Calculated properties

SrTa₂Nb₂O₆ (#123); DFT (r2SCAN); bulk modulus 218 GPa
Al₄PSbAs₂ (#82), (001)-plane biaxial strain: +2.4%; DFT-PBEsol; calculated band gap 0.81 eV
Hg₅As₂Br₄ (#82); r2SCAN+rVV10; calculated band gap 1.64 eV
Mg₂GaAl₃O₈ (#1), neutral Vac_Mg (site 2 of 2), 28-atom host supercell; DFT-PBEsol (remark: doubtful: it relaxed to a cell whose proportions differ from the given one's by over 8%); net spin moment of the cell 2 μB; largest spin moment on one atom 0.399 μB
LaYO₃ (lanthanum yttrium oxide) (#156), at a pressure of 1.5 GPa; DFT-PBE; calculated smallest direct gap 4.456 eV
GaAl2AsSb2 (I-4m2); TPSS; calculated smallest direct gap 0.534 eV
tetragonal Cr₅Si₃; DFT-PBE; bulk modulus 226 GPa
V₃Be (#223); DFT-PBE; net magnetic moment 0.00 μB per atom
Zr₃AsTe₃ (#176); r2SCAN+rVV10; density 6.04 g/cm³; cohesive energy 5.22 eV/atom; states at Fermi level 0.521 per eV per atom
CsCl-type SrCd, +2.25% shear, axes [001] and [110]; DFT (r2SCAN) (remark: doubtful: the differences between the cells may be largely numerical noise or rounding); Drude plasma energy (mean over directions) 5.144 eV; resistivity times mean free path, ρλ (mean over directions) 14.10 10⁻¹⁶ Ω m²
Ra₅Te₄Se (#87); r2SCAN+rVV10; net magnetic moment 0.00 μB per atom
CuAgTa₂O₆ (#155); PBE+U; mean electron effective mass 0.64 electron masses
Ra₃ScPo₂S₃(11-20) slab (#193); r2SCAN+rVV10; work function 1.86 eV
BaMg₂P₂ (#164); hybrid DFT (HSE06); calculated least direct gap 2.50 eV; density 3.29 g/cm³; energy above competing phases -117 meV/atom
CdZnS₂ (#186); PET-OMat-S (machine-learned potential); mean lattice thermal conductivity at 300 K 8.998 W/(m K); lattice thermal conductivity across the c axis at 300 K 8.812 W/(m K); lattice thermal conductivity along the c axis at 300 K 9.369 W/(m K); mean lattice thermal conductivity at 300 K with a single isotope of each element 9.399 W/(m K)
Mg₃P₂ (magnesium phosphide) (#164); DD-r2SCANH; calculated band gap 2.18 eV [expt.: Mg3P2 (Ia-3): band gap 1.6 eV (approximate value)]
B1 lithium fluoride, at a pressure of 12 GPa; WC; mean electron effective mass 0.95 electron masses
Nb₂BeGe₂ (#127); DFT (r2SCAN); calculated band gap 0.00 eV
B2 ScAg (#221); DFT-PBEsol; bulk modulus 93 GPa
3R-CaSi2 (R-3m); optB88-vdW; density of states within about 0.2 eV of the Fermi level 0.206 states/eV per atom; mean Fermi velocity 4.134 10⁵ m/s; Drude plasma energy (mean over directions) 2.190 eV; Drude plasma energy (in the basal plane) 1.866 eV; Drude plasma energy (along c) 2.724 eV; resistivity times mean free path, ρλ (mean over directions) 51.70 10⁻¹⁶ Ω m²
chalcopyrite lithium thioindate; DFT (r2SCAN); formation energy -1.13 eV per atom
zinc-blende aluminum phosphide, (110)-plane biaxial strain: -1.6%; PET-OMAD-S (machine-learned potential); volume 20.0 Å³ per atom
MgMnB₄ (#55); DFT (r2SCAN); largest atomic moment 1.71 μB; magnetisation 0.00 T; size of the spin polarisation at Fermi level 0.0 %; lead of parallel spins over the best other order -51 meV per magnetic atom
Ca₂PbIrO₆ (#14); DFT (r2SCAN); density 7.52 g/cm³; energy above competing phases 74 meV/atom; cohesive energy 5.01 eV/atom